DFT results

DFT-r2SCAN run on AsIn₂Pd₈ (Immm) finished: unit-cell volume = 357.5 Å³, number of atoms in the cell = 22
DFT-PBEsol run on Ag₇P₃PbS₁₂ (P2₁/c) finished: volume of the conventional unit cell = 1914 Å³, number of formula units Z = 4, volume per atom = 20.80 Å³
r2SCAN+rVV10 run on CaCdSb₂ (P2₁/m) finished: volume of the unit cell = 217.6 Å³, number of atoms in the cell = 8
r2SCAN+rVV10 run on Cd4Te3Se (P-43m) finished: unit-cell volume = 263.8 Å³, number of formula units Z = 1, volume per atom = 32.98 Å³
DFT-r2SCAN run on Ca₂MgMoO₆ (P2₁/c) finished: unit cell volume (Z = 2) = 229.4 Å³, volume per atom = 11.47 Å³
r2SCAN+rVV10 run on BaRu₂Sb₂ (I4/mmm) finished: volume of the conventional unit cell (Z = 2) = 240.8 Å³
DFT-r2SCAN run on HoPd₃S₄ (Pm3̄n) finished: unit-cell volume (16 atoms) = 295.0 Å³, volume per atom = 18.44 Å³
DFT-PBEsol run on BiIn (Fm3̄m) finished: volume of the unit cell (8 atoms) = 237.9 Å³
DFT-HSE06 run on AlF₆Rb₂Tl (Fm3̄m) finished: unit cell volume = 721.6 Å³, number of formula units Z = 4, volume per atom = 18.04 Å³
DFT-r2SCAN run on AlCaGdO₄ (Cmcm) finished: unit cell volume = 318.1 Å³, number of formula units Z = 4
DFT-r2SCAN run on Cs3Ag3As2 (R-3m) finished: cell volume V (hexagonal axes) = 802.6 Å³, number of formula units Z = 3, volume per atom = 33.44 Å³
r2SCAN+rVV10 run on C₆H₁₀N₈O₁₂Sr (C2/c) finished: unit cell volume (Z = 4) = 1436 Å³
PW91 run on bcc Cr (remark: doubtful) finished: volume of the conventional unit cell = 23.09 Å³, number of atoms in the cell = 2
DFT-r2SCAN run on CdMg₃O₄ (C2/m) finished: unit cell volume = 165.0 Å³, number of formula units Z = 2
HSE03 run on In5Al3N4Sb4 (R3m) finished: unit-cell volume (hexagonal axes) = 1000 Å³, number of atoms in the cell = 48
DFT-PBEsol run on Hg₂Mg₂Se₅Zn (R3m) finished: unit cell volume (hexagonal axes) = 796.0 Å³, number of formula units Z = 3, volume per atom = 26.53 Å³